BaMg<sub>5</sub>As<sub>4</sub> (space group P-3m1, trigonal) by HSE06 hybrid DFT -> calculated lowest direct bandgap 1.76 eV